Calculated properties

1. ScInS$_2$Te (space group Imm2): PBE cell volume V 674.3 Å³, number of formula units Z 4, volume per atom 33.71 Å³
2. Mg$_4$In$_2$N (space group I4$_1$/amd): PBEsol cell volume V (Z = 4) 505.6 Å³
3. Sc$_2$AsSe (space group I4$_1$/amd): r2SCAN cell volume V (Z = 4) 327.2 Å³
4. CaPdTeO6 (space group P-31c): r2SCAN cell volume V (Z = 2) 232.9 Å³
5. wurtzite AlSb (space group P63mc): r2SCAN cell volume V 118.2 Å³, number of formula units Z 2
6. Sr$_2$ThHfP$_4$ (space group P2/m): r2SCAN+rVV10 cell volume V (8 atoms) 200.2 Å³, volume per atom 25.03 Å³
7. LaScTa2Se8 (space group Cm, #8): MACE-MPA-0 (machine-learned potential) cell volume V (Z = 2) 672.2 Å³
8. Ag$_2$Zn$_5$Al (space group I4/mmm): r2SCAN+SOC cell volume V (Z = 2) 241.5 Å³
9. HfP$_2$O$_6$F$_2$ (space group P$\bar{3}$m1): r2SCAN+rVV10 cell volume V (Z = 1) 146.1 Å³, volume per atom 13.28 Å³
10. CaPb$_3$ (space group Pm$\bar{3}$m): PET-OMAD-S (machine-learned potential) cell volume V (4 atoms) 115.0 Å³
11. GeSiC2 (space group P-4m2): GFN1-xTB (tight binding) cell volume V (4 atoms) 47.07 Å³, volume per atom 11.77 Å³
12. C$_{11}$H$_7$Co$_2$N$_3$O$_7$ (space group P$\bar{1}$): r2SCAN+rVV10 cell volume V 591.0 Å³, number of atoms in the cell 60
13. CsRb$_2$AsO$_4$ (space group I$\bar{4}$2m): optB88-vdW cell volume V (Z = 2) 352.0 Å³
14. CuAlSiSe$_4$ (space group Ama2): PET-OMAD-S (machine-learned potential) cell volume V (28 atoms) 629.7 Å³, volume per atom 22.49 Å³
15. ordered Ba$_{0.5}$Ca$_{0.5}$TiO$_3$ (space group P4/mmm): PBE cell volume V (10 atoms) 124.2 Å³, volume per atom 12.42 Å³
16. Rb2NaP (space group P63/mmc): LDA cell volume V (8 atoms) 247.6 Å³, volume per atom 30.95 Å³